DFT results

r2SCAN with HSE06 band edges run on Ge(SeO3)2 (P21/c), As on Ge's site finished: no-phonon line energy for hole trapping by the defect in charge state -1 = 3.43 eV, Franck–Condon shift for hole capture at charge -1 = 1.17 eV, average phonon energy ⟨ħω⟩ for hole trapping at a defect of charge -1 = 64 meV, Huang–Rhys factor (lower bound) for hole capture in the -1 charge state = 18.3, classical barrier height Eb for nonradiative h⁺ capture at q = -1 = 1.08 eV, PL band maximum ħω_max for radiative capture of a VBM hole in charge state -1 = 2.25 eV
DFT-r2SCAN run on HfNi6Sn (P4/mmm) finished: density of electronic states at εF = 0.24 per eV per atom
DFT-r2SCAN run on Pt5Au (P4/mmm), at 15 GPa finished: lowest ω_opt(Γ) (< 0 if imaginary) = 53.33 1/cm
DFT-r2SCAN run on MgGaSnS4 (Imma) finished: elastic stiffness constant C44 = 41.7 GPa, elastic stiffness constant C55 = 30.6 GPa, elastic stiffness constant C66 = 23.9 GPa
MACE-MPA-0 (machine-learned potential) run on LiBeP (P63/mmc) finished: lowest ω_opt(Γ) (< 0 if imaginary) = -218.8 1/cm
r2SCAN+U run on LiCo(CO3)(PO4) (P21) finished: hull distance = 109 meV per atom, ρ_calc = 2.94 g/cc
r2SCAN+rVV10 run on orthorhombic ScSi(010)/hexagonal WS2(0001) stack finished: shortest interatomic distance across the interface = 2.71 angstrom, interface dipole = -1.64 eV
r2SCAN+rVV10 run on KLiSnAs2 (C2/m) finished: cell volume per atom = 27.6 Å³/atom
r2SCAN+U run on CsCo(SeO4)2 (P-1) finished: magnetization M = 0.33 μB/atom
DFT-r2SCAN run on Ga4GeSb2Se (I-42m) finished: Fröhlich coupling constant αh = 0.14, electron polaron coupling constant α = 0.047
DFT-r2SCAN run on Sc4AuGa3 (Pmm2) finished: compression modulus = 86 GPa
r2SCAN+U run on CsFeF3 (Cmmm) finished: hull distance = 20 meV per atom, ρ_calc = 5.24 g/cc